Simulation summary

Crystal; Symmetry; Functional; Remark; Result
PtFe; R-3m; DFT (PBE); -; magnetic moment 3.14 μB per formula unit
FePd8Au3; P-1; DFT (r2SCAN); -; total magnetic moment 5.13 μB per formula unit
Cs4IrS4; C2/m; TASK; not the ground state; magnetic moment per formula unit 3.00 μB
RuV2O6; Pc; r2SCAN+U; the magnetic order is undecided; magnetic moment per formula unit 2.00 μB
manganese molybdate (MnMoO4); P2/c; DFT (r2SCAN); not the ground state; total spin moment per formula unit 2.97 μB
La6Sn6V5S22; P-1; r2SCAN+D4; -; total spin moment per formula unit 0.00 μB
CuMnTe2; R-3m; DFT (PBEsol); another spin order may be lower; total magnetic moment 4.04 μB per formula unit
Ga2TiO4Se; I222; r2SCAN+U+rVV10; -; magnetic moment 0.00 μB per formula unit
TlPuSn2Br8; P2/m; r2SCAN+rVV10; -; M_tot 5.00 μB per formula unit
zirconium tritelluride (ZrTe3); P21/m; DFT (r2SCAN); -; magnetic moment 0.00 μB per formula unit
CsMnUS3; Cmcm; r2SCAN+rVV10; -; net moment per formula unit 2.00 μB
BiMn5Co2O12; C2/m; DFT (r2SCAN); another spin order may be lower; total spin moment 24.0 μB per formula unit
V5CN4; P-6m2; DFT (r2SCAN); the magnetic order is undecided; total magnetic moment per formula unit 0.6 Bohr magnetons
Fe2GeO4; I41/a; r2SCAN+U; -; net magnetic moment 0.00 μB per formula unit
MnPd2Ge; Cmcm; DFT (r2SCAN); another spin order may be lower; magnetic moment 4.4 μB/formula unit
Cs2TeSe; Imm2; r2SCAN+rVV10; -; net moment 0.00 μB/formula unit